DFT results

Task: estimate the PBEsol result for Ti<sub>3</sub>TaTl<sub>2</sub>C<sub>2</sub> in P3m1 (at 4.5 GPa).
Answer: computed E<sub>g</sub> 0.00 eV